Calculated properties

[DFT (PBEsol)] GaB3N3P [No. 160]: lowest zone-centre optic mode frequency (negative when imaginary) = 132.6 cm⁻¹
[r2SCAN + spin-orbit coupling] In3ScY2Te6 [No. 12] (remark: The undoped crystal's own electrons and holes change the coefficient by 10 μV/K or more up to 10¹⁹ per cm³ at 300 K, up to 10¹⁹ at 600 K and up to 10²⁰ at 900 K, and the second set's often at heavier doping and lower temperature too. Those values, of which some even have their sign reversed, hang on the overlap, and on giving electrons and holes the same relaxation time. r2SCAN can close a real gap. HSE06 gives these bands no gap): intrinsic thermopower along the third most conductive direction at 300 K = -59 μV/K, intrinsic thermopower along the third most conductive direction at 600 K = -48 μV/K, intrinsic thermopower along the third most conductive direction at 900 K = -35 μV/K
[DFT (r2SCAN)] WSe2 [P63/mmc], P migration by the interstitial mechanism, bulk 2H, charge 0, unpaired electrons: 1: migration barrier within the (0 0 1) plane = 2.02 eV, three-dimensional diffusion barrier (upper limit) = 2.70 eV
[r2SCAN+rVV10] Bi4Hf5 [No. 87], -0.8% biaxial strain in the (001) plane: DOS within ~0.2 eV of E_F = 1.002 states/eV per atom